First-principles data

Compound, Space group, Theory, Remark, Result
CuTa, R-3m, DFT-r2SCAN, -, "volume of the conventional unit cell (hexagonal axes, 6 atoms) 92.14 Å³"
2H-NiBaO3, -, DFT-PBEsol, -, volume of the conventional unit cell (10 atoms) 129.1 Å³
LiCH3Se3, Pna21, r2SCAN+D4, -, volume of the conventional unit cell (32 atoms) 678.7 Å³; volume per atom 21.21 Å³
brezinaite (Cr3S4), C2/m, MACE-MPA-0 (machine-learned potential), not the ground state, volume of the conventional unit cell (Z = 2) 238.8 Å³
Ba2PtBi, Fm-3m, DFT-r2SCAN, -, volume of the conventional unit cell 547.0 Å³; number of atoms in the cell 16
Sn4SiGe5, R3m, GFN1-xTB (tight binding), -, volume of the conventional unit cell (hexagonal axes) 817.8 Å³; number of atoms in the cell 30
PtRb2, Fm-3m, DFT-HSE06, -, volume of the conventional unit cell (Z = 4) 505.3 Å³
MoTi2Mg, P4/mmm, vdW-DF3-opt2, -, volume of the conventional unit cell 69.58 Å³; number of atoms in the cell 4
Ca2GeS4, Fddd, DFT-HSE06, -, volume of the conventional unit cell (Z = 8) 1405 Å³; volume per atom 25.09 Å³
AlLa6Sb, P4/mmm, PET-OMat-S (machine-learned potential), -, volume of the conventional unit cell (8 atoms) 249.5 Å³
InGaBP3, Imm2, DFT-PBEsol, -, volume of the conventional unit cell (Z = 2) 221.4 Å³
InCuO2, P4mm, PBE+D3(BJ), -, volume of the conventional unit cell 48.61 Å³; number of atoms in the cell 4
HfAgBaNaS4, I-4, PET-OMat-S (machine-learned potential), -, volume of the conventional unit cell (16 atoms) 422.9 Å³; volume per atom 26.43 Å³
LaZnO2, C2/m, DFT-r2SCAN, -, volume of the conventional unit cell 1092 Å³; number of atoms in the cell 64
RbNiFeF6, Imma, r2SCAN+U, -, volume of the conventional unit cell (36 atoms) 547.2 Å³
GaYSi, P3m1, DFT-r2SCAN, -, volume of the conventional unit cell (3 atoms) 59.19 Å³